Computed values

Calculations on tetragonal VAu (P4/nmm, No. 129) with DFT (LDA) yield a total spin moment per formula unit of 0.23 μB.
With r2SCAN+rVV10, we obtain for orthorhombic Y2TeSe2 (Immm, No. 71) a total spin moment per formula unit of 0.00 μB.
With r2SCAN+U+rVV10, we obtain for MnCl2·2H2O (C2/m) a total spin moment per formula unit of 0.00 μB.
Calculations on cubic WO2 (Fm-3m, No. 225) with hybrid DFT (HSE06) yield a total spin moment per formula unit of 2.00 μB.
Calculations on CdI2-type HfS2 with r2SCAN+D4 yield a total spin moment per formula unit of 0.00 μB.
Calculations on Y3InN2 (P63/mmc) with rev-vdW-DF2 yield a total spin moment per formula unit of 0.00 μB.
With optB86b-vdW, we obtain for monoclinic FeCoPd4Ni10 (C2/m, No. 12) (remark: another spin order may be lower) a total spin moment per formula unit of 11.53 μB.
Calculations on monoclinic Cu2Si7O15 (P2_1, No. 4) with HSEsol yield a total spin moment per formula unit of 0.00 μB.
With DFT-PBE, we obtain for tetragonal Ti2Pd2In (P4/mbm, No. 127) a total spin moment per formula unit of 0.00 μB.
With DFT (r2SCAN), we obtain for rhombohedral LiMn2AsO6 (R3, No. 146) a total spin moment per formula unit of 2.0 μB.
With DFT (r2SCAN), we obtain for tetragonal Mg3FePt4 (P4/mmm, No. 123) a total spin moment per formula unit of 0.00 μB.
Calculations on tetragonal K2Na3 (P4_2/mnm, No. 136) with DFT (r2SCAN) yield a total spin moment per formula unit of 0.00 μB.
With hybrid DFT (HSE06), we obtain for MnTe (I-4m2) a total spin moment per formula unit of 0.00 μB.
With DFT (r2SCAN), we obtain for monoclinic Y4CoSi2 (C2/m, No. 12) a total spin moment per formula unit of 0.00 μB.
With r2SCAN+rVV10, we obtain for trigonal K2PtC2 (P-3m1, No. 164) a total spin moment per formula unit of 0.00 μB.
With DFT-PBE, we obtain for LaFeO3 (Pm-3m) (remark: another spin order may be lower) a total spin moment per formula unit of 2.98 μB.
Calculations on tetragonal HfNbO4 (I4_1md, No. 109) with DFT (r2SCAN) yield a total spin moment per formula unit of 0.00 μB.
With r2SCAN+rVV10, we obtain for trigonal Hf2Ta2C3Se2 (P-3m1, No. 164) a total spin moment per formula unit of 0.00 μB.
Calculations on tetragonal ZrFe4Al8 (I4/mmm, No. 139) with DFT-PBE yield a total spin moment per formula unit of 4.76 μB.
With DFT (r2SCAN), we obtain for tetragonal BaPaO2N (P4/mbm, No. 127) a total spin moment per formula unit of 0.00 μB.
Calculations on PrBi2O4Cl (P4/mmm) with PBE+U (remark: other calculations of this phase find no net moment) yield a total spin moment per formula unit of 2.0 μB.
Calculations on VFe (Pm-3m) with DFT-PBE yield a total spin moment per formula unit of 0.81 μB.
With DFT (r2SCAN), we obtain for orthorhombic RbPtNiF5 (Imma, No. 74) a total spin moment per formula unit of 0.00 μB.
With DFT-PBEsol, we obtain for cubic NbCo3S4 (P-43m, No. 215) (remark: not the ground state; doubtful: the run may have ended in a false, metastable or unconverged electronic or spin state) a total spin moment per formula unit of 5.56 μB.